Si$_{0.87}$Mg$_{0.13}$O$_{0.48}$N$_{0.93}$ glass was studied in r²SCAN+rVV10 (remark: a learned potential made the glass), where its harmonic specific heat at 500 K equals 0.973 kJ/(kg K) and its harmonic specific heat at 600 K equals 1.04 kJ/(kg K).